Simulation summary

Within DFT (r2SCAN), hexagonal CuInPr (P-62m) is found to have a 50 K vibrational entropy of 19.2 J/(mol K), a 100 K vibrational entropy of 54.3 J/(mol K), a 200 K vibrational entropy of 100.8 J/(mol K), a 298 K vibrational entropy of 129.6 J/(mol K), a 600 K vibrational entropy of 181.2 J/(mol K) and a 1000 K vibrational entropy of 219.3 J/(mol K).

Within DFT (r2SCAN), monoclinic Mn<sub>3</sub>S<sub>6</sub>Tl<sub>2</sub> (C2/m) is found to have an energy above hull (E<sub>hull</sub>) of 4 meV/atom, an energy of cohesion of 3.62 eV/atom, a total density of states (TDOS) at E<sub>F</sub> of 0.38 per eV per atom, a band-structure Sommerfeld coefficient γ<sub>band</sub> of 9.9 mJ/(mol K²), a calculated density of 5.30 g/cm3 and a formation energy with SOC of -0.722 eV/atom.

Within r2SCAN+rVV10, MnAl2Te4 (I-4) is found to have a molar heat capacity at constant volume at 50 K of 70.0 J/(mol K), a molar heat capacity at constant volume at 100 K of 114.8 J/(mol K), a molar heat capacity at constant volume at 200 K of 151.9 J/(mol K), a molar heat capacity at constant volume at 298 K of 163.1 J/(mol K), a molar heat capacity at constant volume at 600 K of 171.5 J/(mol K) and a molar heat capacity at constant volume at 1000 K of 173.6 J/(mol K).

Within DFT (r2SCAN), orthorhombic AsErSe (Pnma) is found to have a 50 K vibrational entropy of 12.0 J/(mol K), a 100 K vibrational entropy of 40.5 J/(mol K), a 200 K vibrational entropy of 83.7 J/(mol K), a 298 K vibrational entropy of 111.9 J/(mol K), a 600 K vibrational entropy of 163.2 J/(mol K) and a 1000 K vibrational entropy of 201.3 J/(mol K).

Within r2SCAN+rVV10, monoclinic BaPdSe<sub>3</sub>Y (P2<sub>1</sub>/m) is found to have an energy above hull (E<sub>hull</sub>) of 54 meV/atom, an energy of cohesion of 4.96 eV/atom, a total density of states (TDOS) at E<sub>F</sub> of 0.23 per eV per atom, a band-structure Sommerfeld coefficient γ<sub>band</sub> of 3.30 mJ/(mol K²) and a calculated density of 5.79 g/cm3.

tetragonal Se<sub>4</sub>SnZn<sub>2</sub> (I-42m) was studied in r2SCAN+rVV10, where its molar heat capacity at constant volume at 50 K equals 63.7 J/(mol K), its molar heat capacity at constant volume at 100 K equals 119.0 J/(mol K), its molar heat capacity at constant volume at 200 K equals 156.8 J/(mol K), its molar heat capacity at constant volume at 298 K equals 165.9 J/(mol K), its molar heat capacity at constant volume at 600 K equals 172.2 J/(mol K) and its molar heat capacity at constant volume at 1000 K equals 173.6 J/(mol K).

cubic HfIrMgNi (F-43m) was studied in DFT (r2SCAN), where its energy above hull (E<sub>hull</sub>) equals 18 meV/atom, its energy of cohesion equals 5.59 eV/atom, its total density of states (TDOS) at E<sub>F</sub> equals 0.52 per eV per atom, its band-structure Sommerfeld coefficient γ<sub>band</sub> equals 4.92 mJ/(mol K²), its calculated density equals 12.17 g/cm3 and its formation energy with SOC equals -0.627 eV/atom.

Within PBEsol+DMFT, monoclinic GeSi<sub>3</sub>Ti<sub>4</sub> (C2/m) is found to have a γ of 11.128 mJ/(mol K²).

orthorhombic GaTi<sub>4</sub>Zn<sub>3</sub> (Pmmm) was studied in DFT (r2SCAN), where its energy above hull (E<sub>hull</sub>) equals 8 meV/atom, its energy of cohesion equals 3.59 eV/atom, its total density of states (TDOS) at E<sub>F</sub> equals 0.45 per eV per atom, its band-structure Sommerfeld coefficient γ<sub>band</sub> equals 8.48 mJ/(mol K²) and its calculated density equals 6.15 g/cm3.

orthorhombic Al<sub>6</sub>Fe (Cmcm) was studied in DFT (r2SCAN), where its energy above hull (E<sub>hull</sub>) equals 6 meV/atom, its energy of cohesion equals 3.87 eV/atom, its total density of states (TDOS) at E<sub>F</sub> equals 0.33 per eV per atom, its band-structure Sommerfeld coefficient γ<sub>band</sub> equals 5.39 mJ/(mol K²) and its calculated density equals 3.52 g/cm3. When Al6Fe (Cmcm) is measured, the density is 3.407 g/cm³ (X-ray).

CsPbPO4 (Pnma) was studied in DFT (r2SCAN), where its molar heat capacity at constant volume at 50 K equals 52.5 J/(mol K), its molar heat capacity at constant volume at 100 K equals 81.2 J/(mol K), its molar heat capacity at constant volume at 200 K equals 111.3 J/(mol K), its molar heat capacity at constant volume at 298 K equals 130.2 J/(mol K), its molar heat capacity at constant volume at 600 K equals 157.5 J/(mol K) and its molar heat capacity at constant volume at 1000 K equals 167.3 J/(mol K).

Within PBEsol+DMFT, cubic BaNbO<sub>3</sub> (+0.5% biaxial strain in the (111) plane) is found to have a γ of 4.545 mJ/(mol K²).

hexagonal Br<sub>12</sub>Sr<sub>3</sub>Tl<sub>5</sub> (P-62m) was studied in r2SCAN+rVV10, where its energy above hull (E<sub>hull</sub>) equals 58 meV/atom, its energy of cohesion equals 3.30 eV/atom, its total density of states (TDOS) at E<sub>F</sub> equals 0.40 per eV per atom, its band-structure Sommerfeld coefficient γ<sub>band</sub> equals 19.0 mJ/(mol K²), its calculated density equals 5.45 g/cm3 and its formation energy with SOC equals -1.492 eV/atom.

monoclinic Sr<sub>2</sub>Zn(OH)<sub>6</sub> (strontium hexahydroxozincate) (P2<sub>1</sub>/c) was studied in DFT (r2SCAN), where its molar heat capacity at constant volume at 50 K equals 45 J/(mol K), its molar heat capacity at constant volume at 100 K equals 110 J/(mol K), its molar heat capacity at constant volume at 200 K equals 189 J/(mol K), its molar heat capacity at constant volume at 298 K equals 232 J/(mol K), its molar heat capacity at constant volume at 600 K equals 292 J/(mol K) and its molar heat capacity at constant volume at 1000 K equals 318 J/(mol K).

Within r2SCAN+rVV10, chalcopyrite-ordered As<sub>2</sub>GaIn is found to have a 50 K vibrational entropy of 19.2 J/(mol K), a 100 K vibrational entropy of 51.6 J/(mol K), a 200 K vibrational entropy of 104.8 J/(mol K), a 298 K vibrational entropy of 141.2 J/(mol K), a 600 K vibrational entropy of 208.4 J/(mol K) and a 1000 K vibrational entropy of 259.2 J/(mol K).

orthorhombic FeSi<sub>2</sub>Ti<sub>2</sub> (Immm) was studied in PBEsol+DMFT, where its γ equals 10.605 mJ/(mol K²).

Within DFT (r2SCAN), TaV4B6 (Cmmm) is found to have an energy above hull (E<sub>hull</sub>) of 18 meV/atom, an energy of cohesion of 6.67 eV/atom, a total density of states (TDOS) at E<sub>F</sub> of 0.32 per eV per atom, a band-structure Sommerfeld coefficient γ<sub>band</sub> of 8.4 mJ/(mol K²), a calculated density of 7.50 g/cm3 and a formation energy with SOC of -0.870 eV/atom.

Within r2SCAN, harmonic, at constant volume, cubic RbB<sub>6</sub> (rubidium hexaboride) (Pm-3m) is found to have a r2SCAN harmonic phonon heat capacity at 298 K of 102.9 J/(mol K).

Ta4V2Ge3C3 (C2/c) was studied in DFT (r2SCAN), where its energy above hull (E<sub>hull</sub>) equals 14 meV/atom, its energy of cohesion equals 6.83 eV/atom, its total density of states (TDOS) at E<sub>F</sub> equals 0.37 per eV per atom, its band-structure Sommerfeld coefficient γ<sub>band</sub> equals 10.4 mJ/(mol K²), its calculated density equals 11.18 g/cm3 and its formation energy with SOC equals -0.528 eV/atom.

Within PBEsol+DMFT, tetragonal Al<sub>2</sub>FeIr<sub>2</sub>MnTi<sub>2</sub> (P-4m2) (on the lattice of Hf2MnFeIr2Al2) is found to have a γ of 41.816 mJ/(mol K²).

cubic N<sub>4</sub>NbTi<sub>3</sub> (Pm-3m) (at: R) was studied in r2SCAN, harmonic, where its ω<sub>upper</sub>/ω<sub>lower</sub> of the lowest phonon gap (r2SCAN, 1 if none) equals 1.76, its r2SCAN zero-point vibrational energy equals 67.5 meV/atom, its vibrational entropy S<sub>vib</sub> at 298 K (r2SCAN) equals 143.2 J/(mol K) and its r²SCAN minimum R-point phonon frequency (negative values denote imaginary frequencies) equals 148 cm⁻¹.

trigonal LaO<sub>6</sub>SbTi (P312) was studied in PBEsol, harmonic, at constant volume, where its isochoric heat capacity at T = 298 K from harmonic lattice dynamics (DFT-PBEsol) equals 172.8 J/(mol K).

Mo3Co2Ni (P-6m2) was studied in PBEsol+DMFT, where its γ equals 26.520 mJ/(mol K²).

Within PBEsol+DMFT, orthorhombic Co<sub>4</sub>FeSi<sub>3</sub> (Cmmm) is found to have a γ of 50.528 mJ/(mol K²).

wurtzite InP (P63mc) was studied in PET-OMAD-S (machine-learned potential), where its lowest Γ-point phonon frequency excluding acoustic modes (imaginary reported as negative) equals 52.57 cm⁻¹, its mean linear expansion coefficient α at 300 K equals 4.800 ppm/K, its linear thermal expansivity normal to the c-axis at 300 K equals 3.474 ppm/K, its linear thermal expansivity along c at 300 K equals 7.451 ppm/K, its Grüneisen parameter at 300 K equals 0.617 and its C<sub>P</sub>(T = 300 K) equals 45.40 J/(mol K). Experiment gives InP (F-43m) a linear thermal expansion coefficient of 4.36 10⁻⁶/K and a Grüneisen parameter of 0.6 (high-temperature value, thermal expansion). Experiment gives InP (cubic, F-43m) a linear thermal expansion coefficient of 4.75 10⁻⁶/K (single crystal, 300 K). Experiment gives InP (zincblende, F-43m) a linear thermal expansion coefficient of 4.5 10⁻⁶/K (298 K) and a heat capacity of 44.6 J/(mol K) (300 K).

Within DFT (r2SCAN), tetragonal Ba<sub>5</sub>P (P4/mmm) is found to have an energy above hull (E<sub>hull</sub>) of 67 meV/atom, an energy of cohesion of 2.71 eV/atom, a total density of states (TDOS) at E<sub>F</sub> of 0.48 per eV per atom, a band-structure Sommerfeld coefficient γ<sub>band</sub> of 6.72 mJ/(mol K²) and a calculated density of 3.75 g/cm3.

Within DFT (r2SCAN), rhombohedral Gd<sub>6</sub>O<sub>12</sub>Os (R-3) is found to have a 50 K vibrational entropy of 36 J/(mol K), a 100 K vibrational entropy of 120 J/(mol K), a 200 K vibrational entropy of 293 J/(mol K), a 298 K vibrational entropy of 433 J/(mol K), a 600 K vibrational entropy of 728 J/(mol K) and a 1000 K vibrational entropy of 961 J/(mol K).

Ca3TbAlTi3O12 (Pc) was studied in r2SCAN, harmonic, where its ω<sub>upper</sub>/ω<sub>lower</sub> of the lowest phonon gap (r2SCAN, 1 if none) equals 1.01, its r2SCAN zero-point vibrational energy equals 67.5 meV/atom and its vibrational entropy S<sub>vib</sub> at 298 K (r2SCAN) equals 356 J/(mol K).

Within PBEsol+DMFT, triclinic S<sub>3</sub>V (P-1) (+4.5% shear strain between [100] and [010]) is found to have a γ of 16.048 mJ/(mol K²).

orthorhombic MoTaZr (Imma) was studied in DFT (r2SCAN), where its energy above hull (E<sub>hull</sub>) equals 30 meV/atom, its energy of cohesion equals 6.53 eV/atom, its total density of states (TDOS) at E<sub>F</sub> equals 0.99 per eV per atom, its band-structure Sommerfeld coefficient γ<sub>band</sub> equals 7.02 mJ/(mol K²), its calculated density equals 10.62 g/cm3 and its formation energy with SOC equals -0.107 eV/atom.

SrCuO2(O2) (P-1) was studied in DFT (r2SCAN), where its molar heat capacity at constant volume at 50 K equals 22.8 J/(mol K), its molar heat capacity at constant volume at 100 K equals 56.4 J/(mol K), its molar heat capacity at constant volume at 200 K equals 96.6 J/(mol K), its molar heat capacity at constant volume at 298 K equals 116.4 J/(mol K), its molar heat capacity at constant volume at 600 K equals 138.0 J/(mol K) and its molar heat capacity at constant volume at 1000 K equals 145.2 J/(mol K).

Within DFT (r2SCAN), La2CoRh4P3 (P-4m2) is found to have an energy above hull (E<sub>hull</sub>) of 73 meV/atom, an energy of cohesion of 5.50 eV/atom, a total density of states (TDOS) at E<sub>F</sub> of 0.57 per eV per atom, a band-structure Sommerfeld coefficient γ<sub>band</sub> of 13.5 mJ/(mol K²) and a calculated density of 8.25 g/cm3.